DFT results

HSE06+SOC predicts that CB electrons in BaSbO4B in Pnma has a S (300 K, doping 1e+18 cm⁻³) of -545 uV/K, a S (300 K, doping 1e+19 cm⁻³) of -349 uV/K, a S (300 K, doping 1e+20 cm⁻³) of -169 uV/K and a S (300 K, doping 1e+21 cm⁻³) of -79 uV/K.
r2SCAN+rVV10 predicts that CuLaBaTe2S in Cmcm has a principal component of the electric field gradient at the tellurium site of 15.7 ×10²¹ V/m², a Te quadrupolar asymmetry parameter ηQ of 0.45, a principal component of the electric field gradient at the sulfur site of 6.85 ×10²¹ V/m², a S quadrupolar asymmetry parameter ηQ of 0.64, an absolute value of the nuclear quadrupole coupling constant of sulfur of 11.5 MHz and a highest NQR transition frequency for S of 6.12 MHz.
r2SCAN+rVV10 gives MgGe2Sb2 in Cmcm a ΔHf of 0.03 eV per atom.
r2SCAN+SOC predicts that TaMn2FeC in P4/mmm has a spin magnetization μ₀M of 0.07 T.
r2SCAN+U predicts that Sr3Co2TiO9 in C2 has a stiffness matrix element C46 of -5.9 GPa.
DFT-r2SCAN gives SnRb2H5F in I4mm (uniaxial strain ε = +0.75% along [100]) a median of the optical transition energies of 8.060 eV, a strain energy of 0.026 meV atom⁻¹ and an applied uniaxial stress (σ > 0 for tension) of 0.156 GPa.
r2SCAN+U predicts that MgVO3 in Cmcm has a maximum sphere-projected spin moment of 0.72 μ_B.
r2SCAN+rVV10 gives a-SiO2-TiO2-P2O5-ZrO2 (molar ratio 65.6:19.4:7.5:7.5) (remark: a learned potential made the glass) a density d of 2.64 g/cc.